ruthenium tetraphosphide (C222₁, orthorhombic); SevenNet-l3i5 (machine-learned potential); unit cell volume: 313.2 Å³; number of atoms in the cell: 20
(NH₄)₂CrCl₅·H₂O (Pnma, orthorhombic); r²SCAN+U+rVV10; cell volume V: 904.4 Å³; number of atoms in the cell: 76
scandium indium aluminum nitride Sc₂InAl₂N₅ (R3m, rhombohedral); LDA; unit cell volume (hexagonal axes): 301.8 Å³; number of formula units Z: 3
Mg3MnN2O (P4/mmm); HSE (remark: doubtful); cell volume V: 78.94 Å³; number of atoms in the cell: 7
hafnium tin oxide Hf₄SnO₁₀ (C2/m, monoclinic); GGA-PBE; unit-cell volume (30 atoms): 329.3 Å³; volume per atom: 10.98 Å³
tin carbide SnC₇ (P-6m2, hexagonal); GFN1-xTB (tight binding) (remark: doubtful: it relaxed to a cell whose proportions differ from the given one's by over 8%); volume of the conventional unit cell (8 atoms): 87.87 Å³
La₄NS₃Cl₃ (P6₃mc, hexagonal); r²SCAN; cell volume: 544.5 Å³; number of atoms in the cell: 22
intermetallic AlMo₃ (Immm, orthorhombic); GGA-PBEsol; conventional cell volume (8 atoms): 120.8 Å³